[PBE+D3(BJ)] Li2Ga2SSe3 (P3m1): unit cell volume = 152.6 Å³, number of formula units Z = 1
[rev-vdW-DF2] SnGe6Se3Te4 (R3m, no. 160): unit cell volume (hexagonal axes, Z = 3) = 1099 Å³
[r2SCAN+rVV10] LiBr·H2O (Cmcm): unit cell volume (40 atoms) = 494.8 Å³
[GGA-PBEsol] Ga4Al4AsPSb6 (Cm): unit cell volume = 868.0 Å³, number of formula units Z = 2